At the SG4 level, orthorhombic Hf5SnSe12 (F222) (remark: doubtful: the cell and its end members may not have kept one structure) shows an enthalpy of mixing ΔH_mix from the Fdd2 end members SnSe2 and HfSe2 of 26.72 meV/atom.